zinc-blende aluminum arsenide by DFT (PBEsol) -> cell parameter a 5.681 angstrom, mass per unit volume 3.691 g/cc, average nearest-neighbor distance 2.460 angstrom, minimum distance from Al to its nearest neighbors 2.460 angstrom, longest Al–neighbour distance in the first coordination sphere 2.460 angstrom; vs observed: a = 5.65 Å, density = 3.7 g/cm³
BaGeH3 in C2 by HSE06 hybrid DFT -> theoretical E_g^dir 1.88 eV, mass per unit volume 3.97 g/cc, energy relative to competing phases 19 meV atom⁻¹
fcc platinum, under uniaxial strain of -1.6% in the [110] direction by DFT (PBEsol) -> electronic density of states near the Fermi level (within about 0.2 eV) 1.761 states/eV per atom, average Fermi velocity 4.386 10⁵ m/s, orientationally averaged unscreened plasma frequency 8.936 eV, orientationally averaged ρλ figure of merit 3.482 10⁻¹⁶ Ω m², E(ε) − E(0) 2.515 meV atom⁻¹, tension-positive uniaxial stress -3.809 GPa; vs observed: unstrained Pt (Fm-3m): plasma energy = 5.1 eV
LuTcB4 in Pmma by r2SCAN meta-GGA -> total magnetic moment per atom 0.00 μ_B/atom
HfS2, sheet, +4% uniaxial strain along a shortest lattice vector by revPBE -> theoretical minimum direct band gap 1.807 eV
Cs2LiScBr6 in Fm-3m by r2SCAN+rVV10 -> mass per unit volume 4.27 g/cc, energy relative to competing phases 5 meV atom⁻¹, cohesion energy 3.65 eV per atom
CdCl2 in R-3m, sheet, 1 layer by PBE+D3(BJ) -> energy of cleavage 0.19 J/m2
Cs2AuIF8 in Immm by r2SCAN meta-GGA -> mass per unit volume 5.23 g/cc, cohesion energy 3.10 eV per atom